First-principles data

La0.467Y0.533Ir3B2 in P6/mmm, random alloy
functional: r2SCAN meta-GGA
mean separation between nearest-neighbor lanthanum atoms: 3.10 Å
average La–Y nearest-neighbor distance: 3.13 Å
average La–Ir nearest-neighbor distance: 3.18 Å
average La–B nearest-neighbor distance: 3.17 Å
mean separation between nearest-neighbor yttrium atoms: 3.12 Å
average Y–Ir nearest-neighbor distance: 3.15 Å

La0.35Y0.65NbO4 in C2/c, No. 15, chemically disordered alloy
functional: r2SCAN meta-GGA
average La–O nearest-neighbor distance: 2.48 Å
average Y–O nearest-neighbor distance: 2.38 Å

ZnSi0.125Ge0.875N2 in Pna2_1, No. 33, chemically disordered alloy
functional: r2SCAN meta-GGA
average Si–N nearest-neighbor distance: 1.76 Å
average Ge–N nearest-neighbor distance: 1.86 Å

Sc2S2.25Se0.75 in Fddd, random alloy
functional: r2SCAN meta-GGA
average Sc–S nearest-neighbor distance: 2.59 Å
average Sc–Se nearest-neighbor distance: 2.68 Å